Simulation summary

CrHg3O4S2 (space group P21/c, No. 14) was studied in r2SCAN, where its chromium electric field gradient (V_zz) equals -1.32 ×10²¹ V/m², its EFG asymmetry parameter η at the Cr site equals 0.36, its modulus of the chromium nuclear quadrupole coupling e²Qq/h equals 4.78 MHz and its frequency of the uppermost Cr NQR line equals 2.44 MHz.
AgCaP3O9 (space group P-1, No. 2) was studied in r2SCAN, where its silver electric field gradient (V_zz) equals 5.42 ×10²¹ V/m², its EFG asymmetry parameter η at the Ag site equals 0.80, its calcium electric field gradient (V_zz) equals 1.51 ×10²¹ V/m², its EFG asymmetry parameter η at the Ca site equals 0.43, its modulus of the calcium nuclear quadrupole coupling e²Qq/h equals 1.49 MHz and its frequency of the uppermost Ca NQR line equals 0.314 MHz.
Within r2SCAN+rVV10, NpMgRb2S4 (space group P2/m, No. 10) is found to have a magnesium electric field gradient (V_zz) of -0.25 ×10²¹ V/m², an EFG asymmetry parameter η at the Mg site of 0.84, a modulus of the magnesium nuclear quadrupole coupling e²Qq/h of 1.20 MHz and a frequency of the uppermost Mg NQR line of 0.325 MHz.
Ru5WTa2B2 (space group P4/mbm, No. 127) was studied in r2SCAN, where its boron electric field gradient (V_zz) equals 0.14 ×10²¹ V/m², its EFG asymmetry parameter η at the B site equals 0.97, its modulus of the boron nuclear quadrupole coupling e²Qq/h equals 0.141 MHz and its frequency of the uppermost B NQR line equals 0.081 MHz.
Within r2SCAN, Ru2Rh2Pt (space group P-3m1) is found to have a ruthenium electric field gradient (V_zz) of -0.43 ×10²¹ V/m², an EFG asymmetry parameter η at the Ru site of 0.00, a modulus of the ruthenium nuclear quadrupole coupling e²Qq/h of 4.74 MHz, a frequency of the uppermost Ru NQR line of 1.42 MHz, a rhodium electric field gradient (V_zz) of 2.42 ×10²¹ V/m² and an EFG asymmetry parameter η at the Rh site of 0.00.
RuMgP (space group P4/nmm, No. 129) was studied in r2SCAN, where its magnesium electric field gradient (V_zz) equals -1.78 ×10²¹ V/m², its EFG asymmetry parameter η at the Mg site equals 0.00, its modulus of the magnesium nuclear quadrupole coupling e²Qq/h equals 8.58 MHz, its frequency of the uppermost Mg NQR line equals 2.57 MHz, its ruthenium electric field gradient (V_zz) equals 2.13 ×10²¹ V/m² and its EFG asymmetry parameter η at the Ru site equals 0.00.
Within r2SCAN, Ca6Ag3Zn (space group P21/m) is found to have a zinc electric field gradient (V_zz) of 0.61 ×10²¹ V/m², an EFG asymmetry parameter η at the Zn site of 0.80, a modulus of the zinc nuclear quadrupole coupling e²Qq/h of 1.79 MHz and a frequency of the uppermost Zn NQR line of 0.488 MHz.
C8H7NO2S (space group P21/c) was studied in r2SCAN+rVV10, where its nitrogen electric field gradient (V_zz) equals -9.11 ×10²¹ V/m², its EFG asymmetry parameter η at the N site equals 0.05, its modulus of the nitrogen nuclear quadrupole coupling e²Qq/h equals 4.50 MHz, its frequency of the uppermost N NQR line equals 3.43 MHz, its sulfur electric field gradient (V_zz) equals 8.35 ×10²¹ V/m² and its EFG asymmetry parameter η at the S site equals 0.18.
C4HClN2S2 (space group P21/c, No. 14) was studied in r2SCAN+rVV10, where its hydrogen electric field gradient (V_zz) equals 2.77 ×10²¹ V/m², its EFG asymmetry parameter η at the H site equals 0.12, its modulus of the hydrogen nuclear quadrupole coupling e²Qq/h equals 0.191 MHz, its frequency of the uppermost H NQR line equals 0.149 MHz, its chlorine electric field gradient (V_zz) equals 36.2 ×10²¹ V/m² and its EFG asymmetry parameter η at the Cl site equals 0.15.
CuRhSrSb2 (space group P4/nmm, No. 129) was studied in r2SCAN, where its copper electric field gradient (V_zz) equals -1.24 ×10²¹ V/m², its EFG asymmetry parameter η at the Cu site equals 0.00, its modulus of the copper nuclear quadrupole coupling e²Qq/h equals 6.59 MHz and its frequency of the uppermost Cu NQR line equals 3.30 MHz.
Within r2SCAN+rVV10, Au3AgS2 (space group R-3m, No. 166) is found to have a silver electric field gradient (V_zz) of -15.2 ×10²¹ V/m², an EFG asymmetry parameter η at the Ag site of 0.00, a sulfur electric field gradient (V_zz) of 1.87 ×10²¹ V/m², an EFG asymmetry parameter η at the S site of 0.00, a modulus of the sulfur nuclear quadrupole coupling e²Qq/h of 3.13 MHz and a frequency of the uppermost S NQR line of 1.57 MHz.
Al2CdSe2S2 (space group C2, No. 5) was studied in r2SCAN, where its cadmium electric field gradient (V_zz) equals 4.14 ×10²¹ V/m², its EFG asymmetry parameter η at the Cd site equals 0.69, its selenium electric field gradient (V_zz) equals -13.2 ×10²¹ V/m², its EFG asymmetry parameter η at the Se site equals 0.38, its sulfur electric field gradient (V_zz) equals -7.47 ×10²¹ V/m² and its EFG asymmetry parameter η at the S site equals 0.28.
Within r2SCAN, IrK2Te3O12 (space group C2/m, No. 12) is found to have a potassium electric field gradient (V_zz) of 0.39 ×10²¹ V/m², an EFG asymmetry parameter η at the K site of 0.62, a modulus of the potassium nuclear quadrupole coupling e²Qq/h of 0.574 MHz and a frequency of the uppermost K NQR line of 0.305 MHz.